First-principles data

| compound | space group | case | theory | remark | result |
|---|---|---|---|---|---|
| Mn3FeCo4 | #47 | - | PBEsol+DMFT | - | largest local d moment surviving at long times in the paramagnet 3.164 μB; max. d-shell μ_inst 3.414 μB |
| Ag2Sc2PuS6 | C2/m | - | r2SCAN meta-GGA | - | spacing between the uppermost valence band and the next one of like spin 0.03 eV |
| Fe4PtPd2Ni3 | #99 | (110)-oriented surface, 7.4 Å thick film | DFT (PBEsol) | - | net magnetization 1.44 Bohr magnetons per atom |
| HfTiRh2 | #123 | - | r2SCAN meta-GGA | - | Hf 5d orbital occupancy per atom 2.9; centre of gravity of the occupied Hf 5d states with respect to the Fermi energy -2.66 eV; Ti 3d orbital occupancy per atom 2.7; centre of gravity of the occupied Ti 3d states with respect to the Fermi energy -2.85 eV; Rh 4d orbital occupancy per atom 8.3; centre of gravity of the occupied Rh 4d states with respect to the Fermi energy -3.34 eV |
| Ta2Nb2CN | #156 | under biaxial strain of +2% in the (0001) plane | r2SCAN meta-GGA | - | out-of-plane strain normal to (0001) -1.412 % |
| FeRhPd6 | #225 | (331)-oriented surface | r2SCAN meta-GGA | - | surface energy 1.85 J/m2 |
| Pnma Sb2Se3(100) on P-3m1 CaZn2P2(10-11) | - | - | r²SCAN+rVV10 with HSE06 band edges | - | valence band offset ΔEv (positive if lower in CaZn2P2) -1.21 eV; conduction band offset ΔEc (positive if lower in CaZn2P2) -1.37 eV |
| B | P42/nnm | - | r2SCAN meta-GGA | has imaginary modes | most imaginary phonon frequency -151 cm^-1; maximum phonon frequency 1015 cm^-1 |
| A15 Nb3Ge | Pm-3n | dilute B solute on Ge's site | r2SCAN meta-GGA | - | solution energy at the solubility limit 2.63 eV; misfit volume ΔV -7.1 Å³ per solute atom |
| Ca2HfTiO6 | P21/c | at 600 K | r2SCAN meta-GGA | - | single-grain lattice thermal conductivity κl (a axis, 100 nm grain) 2.2 W/m·K; κL along b in a single 100 nm grain 2.1 W/m·K; lattice contribution to the thermal conductivity along c within one grain of size 100 nm 2.1 W/m·K |
| La3Te2S | #164 | (10-13)-oriented surface | r²SCAN+rVV10 | - | surface energy 0.83 J/m2 |
| Ni3Be | I4/mmm | - | r2SCAN meta-GGA | - | largest local moment 0.72 μB; volume magnetization μ0M 0.46 T; modulus of the electron spin polarization P(EF) 61 %; energy by which FM order is favored over the best competing order 36 meV per magnetic atom |
| ScMo3Mn8Al6C6 | #8 | double counting: fixed, bands: r2scan, kelvin: 600 | r²SCAN+DMFT at 600 K with a fixed double counting | - | relative DMFT spectral weight of the magnetic ions at the poorer gap edge (taken as 0 for no gap or a gap set by a wide band) 0.00 % |
| ZnN6 | #5 | - | r2SCAN meta-GGA | - | static k value 5.0 |
| ScZrFe2Si2C | Cm | - | r2SCAN meta-GGA | - | worst-axis ρ0λ 50.0 ×10⁻¹⁶ Ω m² |
| CuAlSnSe4 | #82 | Ga replacing Sn (GaSn), at the defect's most favorable μ limit | r²SCAN+rVV10 with HSE06 band edges | - | defect formation energy E^f for a mid-gap Fermi level 0.06 eV |
| NaLiH4O2BrI | #6 | - | DFT (PBEsol) | - | ⟨ε∞⟩ 2.993; long-wavelength index of refraction (isotropic average) 1.730 |
| PtAsP | #198 | conduction-band electrons | HSE06 with spin–orbit coupling | - | Seebeck coefficient at 600 K and a carrier concentration of 1e+18 cm⁻³ -524 uV/K; Seebeck coefficient at 600 K and a carrier concentration of 1e+19 cm⁻³ -332 uV/K; Seebeck coefficient at 600 K and a carrier concentration of 1e+20 cm⁻³ -177 uV/K; Seebeck coefficient at 600 K and a carrier concentration of 1e+21 cm⁻³ -106 uV/K |
| Hf2(CN2)N2 | P-3m1 | (01-11) surface, ending in N over N and Hf2C, from the bulk band edges | r2SCAN meta-GGA | - | surface electron affinity 2.98 eV |
| YNi2Si2 | #139 | (101)-oriented surface, outermost layer half a plane of Y, subsurface Ni | r2SCAN meta-GGA | - | E_vac − EF 3.34 eV |
| VNi6Al | #225 | - | r2SCAN meta-GGA | - | E_f -0.32 eV per atom |
| Hf4Zn3Ga | Pmmm | - | r2SCAN meta-GGA | - | Ga 4p orbital occupancy per atom 2.6; centre of gravity of the occupied Ga 4p states with respect to the Fermi energy -2.95 eV |
| Co2B | #140 | dilute vanadium replacing Co | r2SCAN meta-GGA | with a chemical potential of 0.0 eV for the replaced atom | solution energy E_sol (elemental solute reference) -0.44 eV |
| Ir2GeAs | #26 | - | r2SCAN meta-GGA | - | L* (CIELAB colour) 74; color coordinate a* 1; yellowness (b*) -1; chroma in the CIE L*a*b* colour space 2 |